Computed values

crystal & space group & method & result \\
\hline
Ba2AuZn4Ge3 (barium gold zinc germanide) & P-4m2, tetragonal & r2SCAN & unscreened intraband plasma energy 3.76 eV; minimum unscreened plasma energy over polarizations 2.40 eV; position of the lowest plasmon resonance 11.60 eV; solar absorptance of an opaque sample 44 %; visible transmittance T_vis at a film thickness of 10 nm 22 %; spectral extent of optical hyperbolicity 0.00 eV \\
Ca3WO6 (calcium tungsten oxide) & C2/m, monoclinic & r2SCAN shifted to the HSE06 gap & direct optical absorption onset E_onset at 1 μm⁻¹ 4.91 eV; calculated E_onset − Eg 0.30 eV; direct optical absorption onset E_onset at 10 μm⁻¹ 5.06 eV; optical absorption coefficient for vertical transitions at a wavelength of 589 nm 0.00 per μm; theoretical maximum power conversion efficiency of a 0.5 μm thick solar cell from direct absorption 0.0 % \\